ZnTe (space group F-43m) | DFT-PBE | conventional cell volume (Z = 4) 236.3 Å³ | volume per atom 29.54 Å³
trigonal Cd₂SeTe (space group P3m1) | bond-order (force field) | conventional cell volume 122.7 Å³ | number of formula units Z 1
orthorhombic W₂FeB₂ (space group Immm) | DFT-PBE | unit-cell volume 103.8 Å³ | number of atoms in the cell 10
tetragonal CrCo₈ (space group I4/mmm) | DFT-PBEsol (remark: doubtful) | unit cell volume 188.0 Å³ | number of atoms in the cell 18